DFT results

Q: What does r2SCAN with HSE06 band edges give for La on Ca's site in CaMg3SiN4 in I41/a (in the growth that favours it most) (remark: further charges may be stable)?
A: The formation energy with Fermi level in mid gap is -0.64 eV.

Task: estimate the r2SCAN with HSE06 band edges result for interstitial oxygen in cation-ordered rock-salt Li3NbO4 (in the growth that favours it most).
Answer: formation energy with Fermi level in mid gap 2.53 eV

Q: What does r2SCAN+rVV10 with HSE06 band edges give for sulfur on the bismuth site in AcBi3S6 in No. 11 (site 2e at 0.34 0.25 0.9, in the growth that favours it most) (remark: further charges may be stable)?
A: The formation energy with Fermi level in mid gap is 2.07 eV.

Q: What does r2SCAN with HSE06 band edges give for beryllium on the zinc site in BeSe2Zn in No. 122 (in the growth that favours it most)?
A: The formation energy with Fermi level in mid gap is 0.09 eV.

Q: What does r2SCAN+rVV10 with HSE06 band edges give for hydrogen in an interstitial position in Cu2GeMgTe4 in No. 121 (in the growth that favours it most)?
A: The formation energy with Fermi level in mid gap is 1.78 eV.

Task: estimate the r2SCAN with HSE06 band edges result for a manganese-on-hafnium substitution in alpha-NaFeO2-type HfN2Sr in No. 166 (in the growth that favours it most) (remark: further charges may be stable).
Answer: formation energy with Fermi level in mid gap 1.91 eV

Task: estimate the r2SCAN+rVV10 with HSE06 band edges result for a vacancy on the indium sublattice in GeInS3 in No. 162 (in the growth that favours it most) (remark: further charges may be stable).
Answer: formation energy with Fermi level in mid gap 3.66 eV

Task: estimate the r2SCAN with HSE06 band edges result for a vacancy on the oxygen sublattice in F2NaO2V in No. 4 (site 2a at 0.22 0.04 0.56, in the growth that favours it most) (remark: further charges may be stable).
Answer: formation energy with Fermi level in mid gap -0.76 eV

Task: estimate the r2SCAN+rVV10 with HSE06 band edges result for interstitial oxygen in Cl2O2W in No. 26 (in equilibrium with the phases into which the crystal would decompose) (remark: further charges may be stable).
Answer: formation energy with Fermi level in mid gap 3.97 eV

Q: What does r2SCAN with HSE06 band edges give for a vacancy on the calcium sublattice in CaHfO7Ti2 in No. 2 (site 2i at 0.0 0.25 0.01, in the growth that favours it most)?
A: The formation energy with Fermi level in mid gap is 1.43 eV.

Task: estimate the r2SCAN with HSE06 band edges result for an arsenic-on-phosphorus substitution in IrPSb in No. 14 (in the growth that favours it most).
Answer: formation energy with Fermi level in mid gap 0.09 eV

Task: estimate the r2SCAN+rVV10 with HSE06 band edges result for hydrogen in an interstitial position in 1T-S2Sn (in the growth that favours it most) (remark: further charges may be stable).
Answer: formation energy with Fermi level in mid gap 0.70 eV

Q: What does r2SCAN with HSE06 band edges give for a dysprosium-on-bismuth substitution in AgBiS2 in No. 166 (in the growth that favours it most)?
A: The formation energy with Fermi level in mid gap is 0.22 eV.

Task: estimate the r2SCAN with HSE06 band edges result for a holmium-on-calcium substitution in dmitryivanovite (Al2CaO4) (site 4e at 0.47 0.24 0.15, in the growth that favours it most) (remark: further charges may be stable).
Answer: formation energy with Fermi level in mid gap -0.81 eV

Task: estimate the r2SCAN with HSE06 band edges result for La on Hg's site in MgHgSi2P4 in I-4 (in the growth that favours it most).
Answer: formation energy with Fermi level in mid gap 1.93 eV

Q: What does r2SCAN with HSE06 band edges give for Hf vacancy in cubic Hf3N4 in I-43d (in equilibrium with the phases into which the crystal would decompose)?
A: The formation energy with Fermi level in mid gap is 2.55 eV.

Q: What does r2SCAN with HSE06 band edges give for a silicon-on-nitrogen substitution in N3Sr2V in No. 15 (site 8f at 0.22 0.34 0.37, in the growth that favours it most)?
A: The formation energy with Fermi level in mid gap is 2.47 eV.

Task: estimate the r2SCAN with HSE06 band edges result for a magnesium-on-indium substitution in corundum-type In2O3 in No. 167 (in the growth that favours it most) (remark: further charges may be stable).
Answer: formation energy with Fermi level in mid gap 1.63 eV

Q: What does r2SCAN+rVV10 with HSE06 band edges give for hydrogen in an interstitial position in AlAs2K3 in No. 2 (in the growth that favours it most) (remark: further charges may be stable)?
A: The formation energy with Fermi level in mid gap is 0.39 eV.

Q: What does r2SCAN+rVV10 with HSE06 band edges give for a nitrogen-on-selenium substitution in BRbSe3 in No. 14 (site 4e at 0.04 0.69 0.86, in the growth that favours it most)?
A: The formation energy with Fermi level in mid gap is 2.63 eV.

Q: What does r2SCAN with HSE06 band edges give for a vacancy on the calcium sublattice in double perovskite Ba2CaO6Te (in the growth that favours it most)?
A: The formation energy with Fermi level in mid gap is -0.39 eV.

Q: What does r2SCAN+rVV10 with HSE06 band edges give for I on Te's site in InTe in R3m (site 3a at 0 0 0.49, in the growth that favours it most)?
A: The formation energy with Fermi level in mid gap is 0.89 eV.

Task: estimate the r2SCAN+rVV10 with HSE06 band edges result for a vacancy on the calcium sublattice in Bi2Ca2Se5 in No. 164 (in the growth that favours it most).
Answer: formation energy with Fermi level in mid gap -0.08 eV

Q: What does r2SCAN+rVV10 with HSE06 band edges give for Te on Bi's site in Sr3BiN in Pm-3m (in the growth that favours it most)?
A: The formation energy with Fermi level in mid gap is -0.23 eV.

Task: estimate the r2SCAN with HSE06 band edges result for a selenium-on-phosphorus substitution in AlPSi in No. 156 (site 1b at 1/3 2/3 0.09, in the growth that favours it most).
Answer: formation energy with Fermi level in mid gap 0.11 eV

Task: estimate the r2SCAN with HSE06 band edges result for P on Se's site in Ba2B4Se13 in P21/c (site 4e at 0.04 0.15 0.84, in the growth that favours it most) (remark: further charges may be stable).
Answer: formation energy with Fermi level in mid gap 1.45 eV

Task: estimate the r2SCAN+rVV10 with HSE06 band edges result for a lanthanum-on-calcium substitution in BiCa2NSr in No. 123 (in the growth that favours it most).
Answer: formation energy with Fermi level in mid gap -0.17 eV

Task: estimate the r2SCAN with HSE06 band edges result for Cl on S's site in AgAlP2S6 in Fdd2 (site 16b at 0.03 0.27 0.66, in the growth that favours it most).
Answer: formation energy with Fermi level in mid gap 1.25 eV

Q: What does r2SCAN+rVV10 with HSE06 band edges give for a vacancy on the sulfur sublattice in P2S6Te in No. 146 (site 9b at 0 0.68 0.14, in the growth that favours it most) (remark: From another starting structure this defect rearranged the whole cell, so a lower form exists, its energies are upper limits, and its levels may be wrong)?
A: The formation energy with Fermi level in mid gap is 0.79 eV.

Q: What does r2SCAN+rVV10 with HSE06 band edges give for a vacancy on the carbon sublattice in C9H10N4S2 in No. 2 (site 2i at 0.09 0.72 0.44, in equilibrium with the phases into which the crystal would decompose)?
A: The formation energy with Fermi level in mid gap is 0.48 eV.

Q: What does r2SCAN with HSE06 band edges give for a promethium-on-germanium substitution in chalcopyrite BeGeP2 (in the growth that favours it most)?
A: The formation energy with Fermi level in mid gap is 3.20 eV.

Task: estimate the r2SCAN with HSE06 band edges result for yttrium on the calcium site in CaO6Y2Zr in No. 146 (in the growth that favours it most).
Answer: formation energy with Fermi level in mid gap -1.43 eV